Simulation summary

NaLaHfO4 (P4/nmm) by r2SCAN meta-GGA -> unit cell volume 207.9 Å³, number of formula units Z 2
Cu2GeSTeSe (P21) by DFT-LDA -> volume of the unit cell 253.9 Å³, number of atoms in the cell 12